Compound; Space group; Method; Result
Sc4O; Pm-3m; r²SCAN; "unit cell volume 95.05 Å³; number of atoms in the cell 5"
Ti4RuPd; P4/mmm; GGA-PBEsol; "volume of the conventional unit cell (Z = 1) 90.43 Å³; volume per atom 15.07 Å³"
MgSc2Te2Br4; C2/m; r²SCAN+rVV10; "cell volume 530.3 Å³; number of atoms in the cell 18; volume per atom 29.46 Å³"
Hf2SrCaO6; P4/mmm; SevenNet-0 (machine-learned potential); "volume of the conventional unit cell 140.2 Å³; number of formula units Z 1"
beryllium silicon nitride; I-42d; PET-MAD-S 1.6 (machine-learned potential); "unit cell volume 275.4 Å³; number of atoms in the cell 32"
Ga2Sc; Imma; r²SCAN; "conventional cell volume 212.2 Å³; number of formula units Z 4"
CrTi3N4; Pm-3m; r²SCAN; "unit cell volume 74.74 Å³; number of formula units Z 1; volume per atom 9.343 Å³"
Al2Ga2P3As; P3m1; GGA-PBEsol; unit cell volume (8 atoms) 167.1 Å³
TiTa2Se2S4; P3m1; r²SCAN+rVV10; "cell volume V 189.6 Å³; number of atoms in the cell 9"
Ga2Au2YSr; P-3m1; r²SCAN; "unit cell volume 137.5 Å³; number of formula units Z 1; volume per atom 22.91 Å³"
IrLiS2; P-3m1; SevenNet-l3i5 (machine-learned potential); volume of the conventional unit cell (4 atoms) 65.49 Å³
TiLi2Cs2S4; P4_2/mcm; r²SCAN+rVV10; "volume of the conventional unit cell 479.7 Å³; number of formula units Z 2"